DFT (r2SCAN) predicts that orthorhombic InZn [Pmmn] (remark: doubtful: it relaxed to a cell whose proportions differ from the given one's by over 8%) has a volume per atom of 21.1 Å^3/atom.
r2SCAN + SOC predicts that Y2Pt2O7 [Fd-3m] (remark: The holes are so heavy that they may hop rather than move in bands, which the calculation assumes) has an intrinsic carrier density at 900 K of 1.5e+16 cm⁻³.
HSE06 + SOC gives n-type carriers in trigonal YMgCuP₂ [P3m1] a maximum PF/τ at 600 K with a Seebeck coefficient of at least 100 μV/K in magnitude of 41 ×10¹⁰ W/(m K² s).
r2SCAN + SOC predicts that tetragonal MoCoRu₂ [P4/mmm] has an orbital moment μL of Co for b-axis magnetisation of 0.058 μB and an orbital moment per Co atom (M ∥ a) of 0.060 μB.
r2SCAN+rVV10 shifted to the HSE06 gap gives Cs2ZnSnCl6 [Fm-3m] a photon energy at which the direct absorption coefficient reaches 10 μm⁻¹ of 3.49 eV, an absorption coefficient at 589 nm from direct transitions of 0.00 per μm and an ideal solar cell efficiency for a 0.5 μm thick absorber with direct absorption only of 0.9 %.
PET-OMAD-S+D3(BJ) (machine-learned potential) predicts that ZnN6 [P21/c] (-0.75% uniaxial strain along [010]) has a volume per atom of 13.3 Å^3/atom.
r2SCAN+rVV10 predicts that monoclinic C₇H₁₂Cl₆N₆O₆ [C2] has a C11 of 18.9 GPa, a C12 of 12.3 GPa, a C13 of 15.5 GPa, a C22 of 59.4 GPa, a C23 of 20.8 GPa and a C33 of 29.8 GPa.
DFT (r2SCAN) gives rhombohedral Sc₄PtAu₂Ga [R3̄m] an E_f of -0.95 eV per atom.
DFT (r2SCAN) gives Gd2Ni12P7 [P-6] a mean Bader atomic volume of gadolinium of 15.1 Å3, a mean Bader atomic volume of nickel of 10.6 Å3 and a mean Bader atomic volume of phosphorus of 14.4 Å3.
Experimentally, AgNO3 (Pbca) has a refractive index of 1.729 (at 589 nm). hybrid DFT (HSE06) predicts that AgNO3 [R3c] has a high-frequency dielectric constant ε∞ of 3.08, a refractive index n of 1.75, a birefringence of 0.314, a reflectance R (hν < Eg) of 0.075 and an electronic polarizability of 6.14 Å³ per formula unit.
SevenNet-l3i5 (machine-learned potential) gives MnP-type NiSi [Pnma] (-2% uniaxial strain along [100]) a min. optical phonon freq. at Γ (imag. as negative) of 117.3 cm-1.
In the lab, Sb4O4(SO4)(OH)2 (Pca21) shows a density of 4.62 g/cm³ (klebelsbergite, measured specific gravity). DFT (r2SCAN) gives klebelsbergite (Sb₄O₄(SO₄)(OH)₂) an E_hull of 0.0 meV per atom, a cohesive energy Ec of 4.09 eV per atom, a calculated density of 4.59 g/cm3 and a ΔEf with SOC of -1.360 eV per atom.
hybrid DFT (HSE06) gives Vac_S in monoclinic Dy₂OS₂ [P2₁/c] (site 4e at 0.42 0.22 0.47) (remark: further charges may be stable; 4f levels left out) a (+2/+1) level relative to the valence band maximum of 2.16 eV, a (+2/+1) level's depth below the conduction band minimum of 1.39 eV, a (+1/0) level relative to the valence band maximum of 2.75 eV and a (+1/0) level's depth below the conduction band minimum of 0.79 eV.
DFT (r2SCAN) predicts that tetragonal Ti₂TaCo [P4/mmm] has a L* of 79, a CIELAB a* of 3, a color parameter b* of 1 and a CIELAB chroma C* of 3.
DFT (r2SCAN) gives orthorhombic CaNiPt [Imma] a C11 of 190 GPa, a C12 of 77.8 GPa, a C13 of 97.7 GPa, a C22 of 235 GPa, a C23 of 93.2 GPa and a C33 of 183 GPa.
r2SCAN+U predicts that orthorhombic Ba₄NiSbO₈ [Cmmm] (at 600 K) has a cubic anharmonicity of the forces at classical thermal amplitudes as a percentage of the harmonic term of 23, a Γ_4ph as a percentage of Γ_total for heat-carrying phonons of 10 and a wave-like tunneling share of κL in percent of 16.
DFT (r2SCAN) gives rhombohedral Hf₃Co₄Zn [R3̄m] a magnetisation μ0M of 0.21 T and a spin polarisation at the Fermi level of 63 %.
HSE06+BSE gives monoclinic C₆H₄Br₂O₂S [Pc] an EB of the lowest-lying direct exciton of 1.872 eV.
DFT (r2SCAN) gives orthorhombic CsTeF₅ [Pnma] a computed min. direct gap (incl. SOC) of 5.41 eV.
DFT (r2SCAN) gives monoclinic Ca₈In₂Sn [C2/m] a volume per atom of 33.3 Å^3/atom.
DFT (LDA) gives monoclinic InAlB₂N₄ [Pm] a computed min. direct gap of 2.201 eV.
DFT (r2SCAN) predicts that cubic NaLi₃Mg₄F₁₂ [Im3̄] has a VB1–VB2 splitting of 0.00 eV.
DFT (r2SCAN) gives FeRuRhGe [F-43m] an iron 3d density of states at the Fermi energy per eV per iron atom of 0.91, a ruthenium 4d density of states at the Fermi energy per eV per ruthenium atom of 0.27, a rhodium 4d density of states at the Fermi energy per eV per rhodium atom of 0.50, a germanium 4s density of states at the Fermi energy per eV per germanium atom of 0.012 and a germanium 4p density of states at the Fermi energy per eV per germanium atom of 0.16.
DFT (r2SCAN) gives monoclinic Sr₈Sn₂Ge [C2/m] a number of electrons in occupied 5s states per Sn atom of 1.7, an occupied Sn 5s band center relative to the Fermi level of -7.03 eV, a number of electrons in occupied 5p states per Sn atom of 4.4, an occupied Sn 5p band center relative to the Fermi level of -1.61 eV, a number of electrons in occupied 4s states per Ge atom of 1.8 and an occupied Ge 4s band center relative to the Fermi level of -7.84 eV.
DFT (r2SCAN) predicts that hexagonal YInO₃ [P6₃cm] has a dω_max/dP of 5.2 cm-1/GPa, a Grüneisen parameter γi of the highest-wavenumber mode of 1.29, a minimum mode Grüneisen parameter γ_min (ω ≥ 50 cm-1) of -0.4 and a bulk modulus of elasticity of 158 GPa.
Experimentally, Ti6O11 (P-1) has a cohesive energy of 6.5652 eV per atom (0 K). DFT (r2SCAN) gives monoclinic Ti₆O₁₁ [C2/m] a calculated density of 4.07 g/cm3, an E_hull (compound itself excluded from the hull) of 15 meV per atom, a cohesive energy Ec of 6.76 eV per atom and a DOS at the Fermi level of 0.15 per eV per atom.
r2SCAN+rVV10 predicts that YSn3Sb4 [Pm-3m] (remark: doubtful: it includes the strain energy of another functional's geometry) has an E_f of -0.27 eV per atom.
r2SCAN + SOC predicts that monoclinic Rb₄As₂O₇ [C2] has a r2SCAN band gap with spin-orbit coupling of 4.31 eV.
r2SCAN shifted to the HSE06 gap predicts that Mg2InNbO6 [R3] has a photon energy at which the direct absorption coefficient reaches 1 μm⁻¹ of 5.15 eV, a computed excess of the optical onset over the energy gap of 0.27 eV, a photon energy at which the direct absorption coefficient reaches 10 μm⁻¹ of 5.36 eV, an absorption coefficient at 589 nm from direct transitions of 0.00 per μm and an ideal solar cell efficiency for a 0.5 μm thick absorber with direct absorption only of 0.0 %.
DFT (r2SCAN) gives orthorhombic Ag₅PSe₄Cl₂ [Amm2] a mean net atomic charge of Ag from Bader analysis of 0.45 e, a mean net atomic charge of P from Bader analysis of 0.50 e, a mean net atomic charge of Se from Bader analysis of -0.37 e and a mean net atomic charge of Cl from Bader analysis of -0.62 e.
PBEsol on HSE06 bands + SOC gives tetragonal Ga₂AlP₂As [I4̄m2] (-0.75% biaxial strain in the (001) plane) an electron mobility (directional average, 300 K) of 360.8 cm2/V·s, an average electron mobility μe parallel to the strain plane at 300 K of 310.4 cm2/V·s, a cross-plane electron mobility (normal to the strained plane, 300 K) of 461.6 cm2/V·s, a hole mobility at 300 K averaged over x, y and z of 371.2 cm2/V·s, a mean μp within the strained plane at T = 300 K of 411.3 cm2/V·s and a hole mobility perpendicular to the strained plane at 300 K of 291.0 cm2/V·s.
r2SCAN+rVV10 predicts that Tl2U2TiSe6 [C2/m] has a density of states at the Fermi level with spin-orbit coupling of 0.31 per eV per atom.